LiCa2LaZr4As8O32 (space group I-42m), element: Li by a learned potential, harmonic, on a structure that the potential relaxed and DFT didn't -> ratio of the lowest phonon gap's upper edge to its lower (1 if there is no gap) by a learned potential 1.36, zero-point energy by a learned potential 76.9 meV per atom, vibrational entropy at 298 K by a learned potential 859 J/(mol K), mean frequency of Li's vibrations by a learned potential 243 cm⁻¹, root-mean-square displacement of Li along one axis at 298 K by a learned potential 0.156 Å
CeCd3 (space group Fm-3m) by DFT-r2SCAN -> energy above hull 0.0 meV/atom, cohesive energy 2.12 eV/atom, states at Fermi level 0.47 per eV per atom, unenhanced Sommerfeld coefficient 4.40 mJ/(mol K²), density 8.15 g/cm³
Ca1 Mg3 (space group P63/mmc, hexagonal) by DFT-r2SCAN -> energy above hull 53 meV/atom, cohesive energy 1.85 eV/atom, states at Fermi level 0.51 per eV per atom, unenhanced Sommerfeld coefficient 4.84 mJ/(mol K²), density 1.75 g/cm³
B2 Ir2 Rh1 (space group P21/m, monoclinic) by DFT-r2SCAN -> energy above hull 91 meV/atom, cohesive energy 6.62 eV/atom, states at Fermi level 0.52 per eV per atom, unenhanced Sommerfeld coefficient 6.10 mJ/(mol K²), density 14.81 g/cm³, formation energy with spin-orbit coupling -0.185 eV/atom
Ag1 La2 Pd5 (space group I4/mmm, tetragonal) by DFT-r2SCAN -> energy above hull 18 meV/atom, cohesive energy 4.62 eV/atom, states at Fermi level 0.15 per eV per atom, unenhanced Sommerfeld coefficient 2.80 mJ/(mol K²), density 10.04 g/cm³
Cs5Au3H (space group I4/mcm) by DFT-r2SCAN -> vibrational entropy (50 K) 193.5 J/(mol K), vibrational entropy (100 K) 322.2 J/(mol K), vibrational entropy (200 K) 460.8 J/(mol K), vibrational entropy (298 K) 544.5 J/(mol K), vibrational entropy (600 K) 696.6 J/(mol K), vibrational entropy (1000 K) 810.0 J/(mol K)
Bi5 La6 Sb1 (space group C2/m, monoclinic) by r2SCAN+rVV10 -> energy above hull 1 meV/atom, cohesive energy 4.75 eV/atom, states at Fermi level 0.08 per eV per atom, unenhanced Sommerfeld coefficient 2.2 mJ/(mol K²), density 7.67 g/cm³, formation energy with spin-orbit coupling -1.335 eV/atom
F4 Zr1 (space group P42/m, tetragonal) by DFT-r2SCAN -> isochoric heat capacity (50 K) 12.5 J/(mol K), isochoric heat capacity (100 K) 42.5 J/(mol K), isochoric heat capacity (200 K) 84.0 J/(mol K), isochoric heat capacity (298 K) 102.5 J/(mol K), isochoric heat capacity (600 K) 118.5 J/(mol K), isochoric heat capacity (1000 K) 122.5 J/(mol K); vs experimental value: F4 Zr1 (monoclinic, C2/c): heat capacity = 103.7 J/(mol K) (298 K)